Within r2SCAN+rVV10 with HSE06 band edges, F on the Se site in Ba2InSbSe5 (Cmc2_1, orthorhombic) (crystallographic site 4a located at 0, 0.28, 0.03) (remark: By its imaginary polar vibration the perfect crystal would distort at 0 K, and these numbers are for the undistorted form) is found to have an unpaired-spin count for q = +1 of 0.00, an unpaired-spin count for q = 0 of 1 and an unpaired-spin count for q = -1 of 0.00.

S on the N site in Be2PN3 (Cmc2_1, orthorhombic) (8b (0.16, 0.17, 0.38)) was studied in r2SCAN with HSE06 band edges, where its unpaired-spin count for q = +1 equals 0.00, its unpaired-spin count for q = 0 equals 1, its unpaired-spin count for q = -1 equals 0.00 and its unpaired-spin count for q = -3 equals 0.00.

Within r2SCAN+rVV10 with HSE06 band edges, F on the S site in Mg2Al2S5 (P-3m1, trigonal) (2d position, fractional coordinates 1/3, 2/3, 0.81) is found to have an unpaired-spin count for q = +1 of 0.00, an unpaired-spin count for q = 0 of 1 and an unpaired-spin count for q = -1 of 0.00.

Within r2SCAN with HSE06 band edges, Y on the Ba site in Ba3AlF9 (Pnma, orthorhombic) (4c lattice site at (0.17, 0.25, 0.54) in reduced coordinates) (remark: further charges may be stable) is found to have an unpaired-spin count for q = +1 of 0.00, an unpaired-spin count for q = -1 of 0.00 and an unpaired-spin count for q = -2 of 1.

Nb on the Ti site in ilmenite magnesium titanate was studied in r2SCAN with HSE06 band edges, where its unpaired-spin count for q = +1 equals 0.00 and its unpaired-spin count for q = 0 equals 1.

Within r2SCAN+rVV10 with HSE06 band edges, interstitial Mo in 2H-MoSe2 (P63/mmc) (remark: further charges may be stable; The perfect crystal gains by a distortion that a defect or a carrier set off in another calculation, so it is probably unstable at 0 K, and these numbers are for the undistorted form) is found to have an unpaired-spin count for q = +3 of 1, an unpaired-spin count for q = +2 of 0.00, an unpaired-spin count for q = +1 of 1 and an unpaired-spin count for q = 0 of 0.00.

Within r2SCAN+rVV10 with HSE06 band edges, Si on the Al site in MgAl2Se4 (R-3m, rhombohedral) is found to have an unpaired-spin count for q = +1 of 0.00, an unpaired-spin count for q = 0 of 1 and an unpaired-spin count for q = -1 of 0.00.

Within r2SCAN with HSE06 band edges, Cl on the O site in CaTa2O(P4O13)(P2O7) (C2/m, monoclinic) (Wyckoff site 4i, x = 0.28, y = 0, z = 0.46) (remark: further charges may be stable) is found to have an unpaired-spin count for q = +1 of 0.00 and an unpaired-spin count for q = 0 of 1.